Simulation summary

[r2SCAN meta-GGA] orthorhombic Ce3 Pd4 Si4 (space group Immm): volume of the unit cell = 435.6 Å³, number of formula units Z = 2
[DFT (PBEsol)] La4Ge2SSe (space group Cmmm): volume of the unit cell = 441.3 Å³, number of formula units Z = 2
[HSE06 hybrid DFT] monoclinic Au1 Ir1 La2 Rh1 (space group Pm): volume of the unit cell = 116.8 Å³, number of atoms in the cell = 5
[SevenNet-0 (machine-learned potential)] monoclinic Al1 Co1 Ni1 Si2 (space group P2_1/m): volume of the unit cell = 127.0 Å³, number of atoms in the cell = 10, volume per atom = 12.70 Å³
[BLYP] monoclinic Hg3 Se4 Tl2 (space group C2/c) (remark: it relaxed far from the starting structure): volume of the unit cell (Z = 4) = 1612 Å³
[r2SCAN meta-GGA] cubic Laves phase TiCo2: volume of the unit cell (24 atoms) = 299.0 Å³
[HSE06 hybrid DFT] monoclinic La1 Na1 O3 Pd1 (space group C2/m): volume of the unit cell = 343.0 Å³, number of atoms in the cell = 24
[HSE06 hybrid DFT] hexagonal Ag3 Cu2 Zr3 (space group P-62m): volume of the unit cell = 147.2 Å³, number of atoms in the cell = 8
[DFT (PBEsol)] tetragonal Hf3 Rh6 Ti1 Y2 (space group I4mm): volume of the unit cell = 420.2 Å³, number of atoms in the cell = 24
[SevenNet-l3i5 (machine-learned potential)] tetragonal Cr1 Pd3 (space group I4/mmm): volume of the unit cell = 240.4 Å³, number of atoms in the cell = 16
[PET-OMAD-S (machine-learned potential)] rhombohedral ordered Sn0.4Ge0.6 (space group R3m): volume of the unit cell (hexagonal axes, 30 atoms) = 821.8 Å³
[DFT (PBEsol)] trigonal B4 N1 P2 Sb1 (space group P3m1): volume of the unit cell (8 atoms) = 93.52 Å³, volume per atom = 11.69 Å³
[r2SCAN meta-GGA] tetragonal Ac2 C1 Sc2 Si2 (space group I4/mmm): volume of the unit cell (14 atoms) = 341.3 Å³
[r2SCAN meta-GGA] monoclinic Ga1 Ge1 Rh1 (space group P2_1/m): volume of the unit cell (Z = 2) = 100.8 Å³
[DFT (PBEsol)] orthorhombic ordered W0.5Mo0.5C (space group Imm2): volume of the unit cell (8 atoms) = 81.78 Å³
[DFT (PBEsol)] PdTe2 (space group P-3m1): volume of the unit cell = 71.58 Å³, number of atoms in the cell = 3
[r2SCAN meta-GGA] orthorhombic Cu1 Rb1 Se2 Te2 (space group P2_12_12_1): volume of the unit cell = 749.5 Å³, number of formula units Z = 4
[r2SCAN+U] n = 3 Ruddlesden-Popper Ca4Mn3O10: volume of the unit cell (68 atoms) = 737.8 Å³, volume per atom = 10.85 Å³
[DFT (PBEsol)] trigonal Co2 Ni1 Si6 (space group P-3m1): volume of the unit cell = 114.2 Å³, number of atoms in the cell = 9
[DFT (PBEsol)] orthorhombic Al1 Cu4 Ti1 (space group Cmmm): volume of the unit cell = 150.1 Å³, number of atoms in the cell = 12
[r2SCAN+rVV10] triclinic C1 N4 Ti2 (space group P-1): volume of the unit cell = 867.3 Å³, number of atoms in the cell = 70
[r2SCAN meta-GGA] cubic Si64 Zn1 (space group P-43m): volume of the unit cell (65 atoms) = 1301 Å³
[DFT-LDA] orthorhombic ordered Sn0.5Si0.5C (space group Pmm2): volume of the unit cell (4 atoms) = 57.42 Å³, volume per atom = 14.35 Å³
[r2SCAN meta-GGA] trigonal C5 Ge1 Si6 (space group P31m): volume of the unit cell = 141.1 Å³, number of atoms in the cell = 12